Calculated properties

| compound | symmetry | theory | result |
|---|---|---|---|
| orthorhombic Na<sub>3</sub>TcCl<sub>8</sub> | No. 21 | r²SCAN+rVV10 | unit cell volume (Z = 2) 607.9 Å³ |
| rhombohedral SrNa<sub>6</sub>F<sub>8</sub> | No. 148 | r²SCAN | unit cell volume (hexagonal axes) 622.3 Å³; number of atoms in the cell 45 |
| wurtzite GaSb | No. 186 | PET-OMat-S (machine-learned potential) | unit cell volume (Z = 2) 120.1 Å³ |
| tetragonal GdCu<sub>9</sub>In<sub>2</sub> | No. 127 | r²SCAN | unit cell volume 348.0 Å³; number of formula units Z 2 |
| tetragonal W<sub>2</sub>CoCu | No. 123 | SevenNet-0 (machine-learned potential) | unit cell volume (4 atoms) 55.52 Å³ |
| CdZn3Se4 | P-4m2 | MS-PBEl | cell volume 197.9 Å³; number of formula units Z 1; volume per atom 24.74 Å³ |
| monoclinic Ba<sub>2</sub>Ru<sub>3</sub>O<sub>8</sub> | No. 12 | PET-OMat-S (machine-learned potential) | cell volume (26 atoms) 397.3 Å³ |
| orthorhombic SiGe | No. 45 | rSCAN | unit cell volume 314.8 Å³; number of formula units Z 8 |
| orthorhombic Mg<sub>3</sub>GeTa<sub>6</sub>O<sub>20</sub> | No. 35 | HSE06 | volume of the unit cell 669.6 Å³; number of formula units Z 2 |
| TiNb6C | I4/mmm | r²SCAN+rVV10 | unit cell volume 260.8 Å³; number of formula units Z 2 |
| monoclinic In<sub>2</sub>AlGa<sub>3</sub>As<sub>4</sub>P<sub>2</sub> | No. 8 | PBEsol | unit cell volume (Z = 2) 566.2 Å³; volume per atom 23.59 Å³ |
| LiZn | Cmmm | PBE | cell volume (Z = 6) 176.7 Å³; volume per atom 14.72 Å³ |
| orthorhombic InAl<sub>5</sub>PAs<sub>5</sub> | No. 25 | r²SCAN | unit-cell volume (Z = 1) 279.5 Å³ |
| trigonal (NH<sub>4</sub>)<sub>6</sub>Sb<sub>4</sub>(SO<sub>4</sub>)<sub>3</sub>F<sub>12</sub> | No. 143 | PBEsol | volume of the conventional unit cell (183 atoms) 1916 Å³; volume per atom 10.47 Å³ |
| monoclinic Nd<sub>2</sub>PdPb | No. 14 | r²SCAN | unit cell volume 1328 Å³; number of atoms in the cell 48 |
| orthorhombic PaI<sub>2</sub>Br | No. 44 | r²SCAN+rVV10 | conventional cell volume (8 atoms) 300.1 Å³; volume per atom 37.51 Å³ |